Calculated properties

Task: estimate the DFT (r2SCAN) result for MgRhAg₂ in P4/mmm, tetragonal.
Answer: Fermi-level DOS projected onto Rh 4d orbitals (per eV per Rh atom) 1.04 and Fermi-level DOS projected onto Ag 4d orbitals (per eV per Ag atom) 0.060

Q: What does r2SCAN+rVV10 give for Cs₂FeCrS₄ in Fddd, orthorhombic?
A: The ΔE_hull is 12 meV atom⁻¹, the cohesive energy per atom is 3.98 eV atom⁻¹ and the D_calc is 3.60 g/cm³.